DFT results

We ran r2SCAN+U on MgFe2Mo2O8Cl2 in C2/m and found that its volume is 17 Å³/atom.
We ran MACE-MPA-0 (machine-learned potential) on cubic CaInF6 in Fm-3m ((001) plane strained biaxially by +3%) and found that its volume is 23 Å³/atom.